Simulation summary

Compound; Symmetry; Case; Functional; Remark; Electronic heat capacity coefficient γ [mJ/(mol K²)]
NiNbSi; P4/nmm; -; PBEsol+DMFT; -; 7.221
1T-TiTe2; P-3m1; +1.5% uniaxial strain along [1-100]; PBEsol+DMFT; -; 3.729
Ni4CoY2Si3; P-4m2; at a pressure of 6 GPa; PBEsol+DMFT; -; 37.98
NbFeBC; P4/nmm; on the lattice of HfFeBC; PBEsol+DMFT; -; 23.948
Mn6PdFe2; C2/m; -; PBEsol+DMFT; not the ground state; 86.958
Au5Mo; P-62m; (0001) biaxial strain, ε = +2%; PBEsol+DMFT; -; 20.130
(100)-oriented Co2CaBP surface; I4mm; 5.4 Å slab; PBEsol+DMFT; -; 11.815
IrCoAl2; P4/mmm; (110) surface, 6.2 Å film; PBEsol+DMFT; -; 11.356
D019 InTi3; -; -; PBEsol+DMFT; -; 11.076
PtVSe4; C2/m; -; PBEsol+DMFT; -; 37.500
CuNi; -; slab model of the (001) surface, about 12 Å thick, with silver in place of the outermost copper; PBEsol+DMFT; -; 25.48
T′-La2CuO4; I4/mmm; +0.8% biaxial strain in the (100) plane; PBEsol+DMFT; -; 2.590